DFT results

[r2SCAN+rVV10] SnO2 (101)/Mg2SiO4 (100) interface: work of interfacial separation = 1.83 J/m^2, shortest nearest-neighbor distance across the interface = 1.96 Å, interface dipole Δ = 2.20 eV
[r2SCAN+rVV10] Pm-3m CsPbCl3(110) on Pnma CsPbBr3(010): work of interfacial separation = 0.300 J/m^2, shortest nearest-neighbor distance across the interface = 2.82 Å, interface dipole Δ = -0.267 eV
[r2SCAN+rVV10] diamond-type C (111) with a Pd (001) overlayer (remark: this method failed its lab check): work of separation (WoS) = 2.22 J/m^2, work of adhesion (capped at twice the metal surface energy) = 2.22 J/m^2, Young's contact angle = 87 deg [experiment: Pd on C (graphite): work of adhesion 2.5 J/m² (1833 K, liquid metal, contact angle)]
[r2SCAN+rVV10] Ba2HfS4 (001)/BaGeF6 (10-10) interface: work of interfacial separation = 0.435 J/m^2, shortest nearest-neighbor distance across the interface = 2.68 Å, interface dipole Δ = -0.348 eV
[r2SCAN+rVV10] CsCuO (010)/WSe2 (0001) interface, coincidence cell 2: work of interfacial separation = 0.263 J/m^2, shortest nearest-neighbor distance across the interface = 3.81 Å, interface dipole Δ = -2.07 eV
[r2SCAN+rVV10] Ba2MgWO6 (110)/InGaP2 (100) [zincblende (110)] interface: work of interfacial separation = 0.740 J/m^2, shortest nearest-neighbor distance across the interface = 1.94 Å, interface dipole Δ = -1.38 eV
[r2SCAN+rVV10] MnAs (10-11)/NaLuS2 (0001) interface (remark: this method failed a lab check: work of separation): work of interfacial separation = 0.885 J/m^2
[r2SCAN+rVV10] TiN (100)/Ir2P (100) interface, coincidence cell 2: work of interfacial separation = 3.42 J/m^2, shortest nearest-neighbor distance across the interface = 2.17 Å, Φ(TiN) − Φ(Ir2P) = -2.23 eV
[r2SCAN+rVV10] F-43m ZnSe(100) on Fm-3m CaS(100): work of interfacial separation = 0.809 J/m^2, shortest nearest-neighbor distance across the interface = 2.38 Å, interface dipole Δ = 1.30 eV
[r2SCAN+rVV10] Te (10-10)/Ga4GeO8 (001) interface: work of interfacial separation = 0.369 J/m^2, shortest nearest-neighbor distance across the interface = 2.91 Å, interface dipole Δ = -0.461 eV
[r2SCAN+rVV10] TiGe2 (111)/Cu2MgSiS4 (010) interface (remark: this method failed a lab check: work of separation): work of interfacial separation = 0.52 J/m^2
[r2SCAN+rVV10] MoC (10−10) with an Ag (111) overlayer: work of separation (WoS) = 2.34 J/m^2, work of adhesion (capped at twice the metal surface energy) = 2.34 J/m^2, Young's contact angle = 27.2 deg, interfacial spacing d = 2.03 Å